{"formula": "tetragonal YbClF", "sg": "#129", "xc": "r2SCAN meta-GGA", "electrons per atom (filled shells, Yb 5d)": 0.8, "band centre from the valence band top (filled shells, Yb 5d) [eV]": -7.77, "electrons per atom (filled shells, Yb 4f)": 13.9, "band centre from the valence band top (filled shells, Yb 4f) [eV]": -0.07, "electrons per atom (filled shells, Cl 3p)": 5.4, "band centre from the valence band top (filled shells, Cl 3p) [eV]": -6.58}
{"formula": "orthorhombic BaMg2In3", "sg": "#63", "xc": "r2SCAN meta-GGA", "electrons per atom (filled shells, Ba 5p)": 6.0, "band centre from the Fermi level (filled shells, Ba 5p) [eV]": -14.51, "electrons per atom (filled shells, In 5s)": 1.4, "band centre from the Fermi level (filled shells, In 5s) [eV]": -5.68, "electrons per atom (filled shells, In 5p)": 2.8, "band centre from the Fermi level (filled shells, In 5p) [eV]": -2.55}